Calculated properties

compound & space group & functional & result \\
\hline
SnBiAsTe & #164 & vdW-DF3-opt2 & volume of the unit cell (8 atoms) 242.5 Å³ \\
Co2PdNi5 & #160 & PBEsol & cell volume (hexagonal axes, Z = 3) 265.0 Å³; volume per atom 11.04 Å³ \\
Sc3Ga & #221 & LDA & cell volume V 77.10 Å³; number of atoms in the cell 4 \\
Ba2SrIn2As4 & #12 & r²SCAN & unit cell volume 547.4 Å³; number of atoms in the cell 18 \\
SnC6Si & Amm2 & PET-OMAD-S (machine-learned potential) & volume of the conventional unit cell 285.7 Å³; number of atoms in the cell 16 \\
Ta & #229 & PBE & cell volume (2 atoms) 36.63 Å³ \\
ferroelectric LiNbO3 & R3c & PBEsol & conventional cell volume (hexagonal axes) 315.2 Å³; number of atoms in the cell 30 \\
NiO8Cl2 & R-3 & rev-vdW-DF2 & unit cell volume (hexagonal axes) 415.9 Å³; number of atoms in the cell 33; volume per atom 12.60 Å³ \\